{"compound": "LiCoV4O8", "space_group": "R3m", "method": "r2SCAN", "site magnetic moment (max.) [μ_B]": 2.37, "saturation magnetisation μ_0M_s [T]": 0.00, "absolute value of the spin polarization at EF [%]": 91, "energy by which FM order is favored over the best competing order [meV per magnetic atom]": -60}
{"compound": "BaIr2O5", "space_group": "P-1", "method": "r2SCAN", "site magnetic moment (max.) [μ_B]": 0.38, "saturation magnetisation μ_0M_s [T]": 0.00, "energy by which FM order is favored over the best competing order [meV per magnetic atom]": -10}